Q: What does r²SCAN give for cubic Y4RhIn12 (space group Im-3m, #229)?
A: The bulk modulus is 70 GPa.

Q: What does r²SCAN give for tetragonal ScVAu4 (space group P4/mmm, #123)?
A: The bulk modulus is 138 GPa.